First-principles data

At the r²SCAN level, PdPtSi2 [P21/m] shows a density of 9.94 g/cm³, an energy above competing phases of -8 meV/atom, a cohesive energy of 5.39 eV/atom and a states at Fermi level of 0.24 per eV per atom. At the HSEsol level, Hf3Pt2NiAl3 [P-62m] shows a calculated band gap of 0.00 eV. At the r²SCAN level, Cu13Ge3MoS16(100) surface [P-43n] (terminated by Cu5Ge (out of Cu7Ge), with 8 S, Cu6Ge2Mo, 8 S, Cu7Ge and 8 S beneath and, on the other side, terminated by 2 Cu (out of Cu7Ge), with 8 S beneath) shows a mean surface energy of 0.71 J/m² and a mean tensile surface stress averaged over directions of -0.2 N/m. According to PET-OMat-S (machine-learned potential), ScAgCdP2 [P3m1] has an elastic constant C44 of 41.46 GPa, a highest zone-centre vibration of the computed cell of 262.2 cm⁻¹, a Poisson's ratio (Hill average) of 0.288, a longitudinal speed of sound in a polycrystal of 4.928 km/s, a transverse speed of sound in a polycrystal of 2.688 km/s and an elastic Debye temperature of 331.0 K. According to HSE03, Pd3Ni7 [C2/m] has a calculated band gap of 0.00 eV. According to r2SCAN shifted to the HSE06 gap, Rb6CuF12 [R-3] has a refractive index at long wavelengths of 1.47, an electronic permittivity of 2.15 and a refractive index at 589 nm of 1.49. According to r²SCAN, Sc10Sn3Bi3 [P-62m] has a log moment slope with log volume of 3.01 and a hydrostatic bulk modulus of 72.0 GPa. According to r²SCAN, substitutional lithium on the nickel site (Li_{Ni}) in RhCoNiAl [I-4m2] (1 of 8 replaced) (remark: doubtful: the cell's symmetry or starting geometry may have kept it from a lower structure) has a lattice constant a of 4.098 Å, a lattice constant c of 5.791 Å, a mean distance from the doped site to its 12 nearest neighbours of 2.655 Å and a change in volume per atom of -0.850 %.